At the vdW-DF-cx level, Bi4Ge3O12 (I-43d) shows a calculated band gap of 3.63 eV. In experiments on it, the band gap is 4.1 eV (eulytite, 298 K, approximate value).
At the MN15 level, Rb<sub>2</sub>In<sub>2</sub>Se<sub>3</sub>S (Pm, #6) shows a calculated band gap of 3.02 eV.
At the HSE06 level, a (101)-oriented film of Sc<sub>5</sub>Cu<sub>4</sub>Al (~13 Å slab cut parallel to {510} of the cubic parent structure, with Ag occupying the outermost Cu sites) shows a calculated band gap of 0.00 eV.
At the r2SCAN level, the (1 0 0) facet of IrO<sub>2</sub> (P4<sub>2</sub>/mnm, #136) (11.2 Å thick film) shows a calculated band gap of 0.00 eV. Experiment gives bulk IrO2 (rutile, P42/mnm) a band gap of 0 eV (metallic, no gap).
According to r2SCAN, KNaS (P6<sub>3</sub>/mmc, #194) has a calculated band gap of 2.95 eV.
At the HSE06 level, the (1 0 0) facet of BaNi<sub>2</sub>Ga<sub>2</sub> (I4/mmm, #139) (6.2 Å thick film) shows a calculated band gap of 0.00 eV.
At the B3LYP level, BaCaTe<sub>2</sub> (R3m, #160) shows a calculated band gap of 2.78 eV.
At the DD-RSH-CAM level, CsPbIrH<sub>6</sub> (P3m1, #156) (lattice fixed to that of RbPbIrH<sub>6</sub>) shows a calculated band gap of 3.70 eV.
At the HSE06 level, SnSiGe<sub>2</sub> (Pmm2, #25) shows a calculated band gap of 0.33 eV.
According to r2SCAN, Ir<sub>2</sub>ZnGa<sub>2</sub> (P4/mbm, #127) has a calculated band gap of 0.00 eV.
At the HSEsol level, AgHg<sub>2</sub>AlTe<sub>4</sub> (I-42m, #121) shows a calculated band gap of 0.94 eV.
At the DSH level, ScInN<sub>2</sub> (R-3m, #166) (P = 5 GPa) shows a calculated band gap of 3.39 eV.